Calculated properties

| Crystal | Symmetry | System | Theory | Work function [eV] |
|---|---|---|---|---|
| NiCu3 | Cmmm | (110) slab, 2 Cu termination above NiCu | DFT (r2SCAN) | 4.90 |